Computed values

P63/mmc Ti3Al(0001) on P-3m1 CaO2H2(0001) / r2SCAN+rVV10 with HSE06 band edges (remark: this method failed a lab check: a barrier's change between two metals on one substrate) / electron barrier 1.58 eV / hole barrier 4.56 eV
tetragonal AcNbON$_2$ (P4mm) / r2SCAN meta-GGA / energy above hull 0.0 meV/atom / cohesive energy 6.52 eV/atom / density 8.63 g/cm³ / formation energy with spin-orbit coupling -2.044 eV/atom
Li2O (Fm-3m) / optB88-vdW / Poisson's ratio (Hill average) 0.166 / longitudinal speed of sound in a polycrystal 9.377 km/s / transverse speed of sound in a polycrystal 5.933 km/s / elastic Debye temperature 963.0 K
rhombohedral Y$_4$MgAgZn$_2$ intermetallic (R-3m) / r2SCAN meta-GGA / colour CIELAB (L*) 76 / colour CIELAB (a*) -1 / colour CIELAB (b*) 3 / colour CIELAB (C*) 3
monoclinic MgGeBr$_4$ (C2/m) / r2SCAN+rVV10 / energy above hull 14 meV/atom / cohesive energy 3.09 eV/atom / density 4.13 g/cm³
orthorhombic BiN$_2$F$_5$ (Immm) / HSE06 hybrid DFT / electronic permittivity 2.08 / refractive index 1.44 / birefringence 0.034 / reflectance below the gap 0.033 / electronic polarisability 8.66 Å³ per formula unit
clinopyroxene CaZnGe$_2$O$_6$, holes / r2SCAN with spin–orbit coupling (remark: The holes are so heavy that they may hop rather than move in bands, which the calculation assumes) / highest power factor over relaxation time (300 K) 13 ×10¹⁰ W/(m K² s) / highest power factor over relaxation time (600 K) 18 ×10¹⁰ W/(m K² s) / highest power factor over relaxation time (900 K) 18 ×10¹⁰ W/(m K² s)
monoclinic rubidium copper hafnium selenide RbCuHfSe$_3$ (P2$_1$/m) / r2SCAN+rVV10 / volume 25.6 Å³ per atom
Mo2Ga2C (P63/mmc), (10-10) surface / r2SCAN meta-GGA / work function 4.25 eV
In2Ga2Al3Sb7 (R3m) / PET-OMat-S (machine-learned potential) / lowest optical phonon at the zone centre (negative if imaginary) 23.03 cm⁻¹ / mean lattice thermal conductivity at 300 K 8.899 W/(m K) / lattice thermal conductivity across the c axis at 300 K 10.35 W/(m K) / lattice thermal conductivity along the c axis at 300 K 5.997 W/(m K) / mean lattice thermal conductivity at 300 K with a single isotope of each element 9.001 W/(m K)
CGe13 (I-4m2) / DFT (PBEsol) / bulk modulus 74 GPa
trigonal Hf$_2$Pd$_4$ZnAl intermetallic (P-3m1) / r2SCAN meta-GGA / interband ε2 (3 eV) 16 / interband ε2 (5 eV) 8.4
rhombohedral titanium molybdenum beryllium carbide TiMo$_2$Be$_2$C$_4$ (R-3m) / r2SCAN meta-GGA / volume 9.0 Å³ per atom
CsSc3Ta2W2O16 (P2/c) / r2SCAN meta-GGA / density 6.70 g/cm³ / energy above competing phases 22 meV/atom / cohesive energy 6.83 eV/atom
monoclinic Na$_4$Mn$_2$(P$_2$O$_7$)F$_6$ (P2/c) / r2SCAN+U / formation energy -2.69 eV per atom
triclinic C$_7$H$_{18}$Br$_2$N$_4$OPdS (P-1) / r2SCAN+rVV10 / field gradient Vzz (O) 16.7 ×10²¹ V/m² / field gradient's asymmetry (O) 0.13 / quadrupole coupling size (O) 10.4 MHz / highest NQR line (O) 3.10 MHz / field gradient Vzz (S) -20.0 ×10²¹ V/m² / field gradient's asymmetry (S) 0.35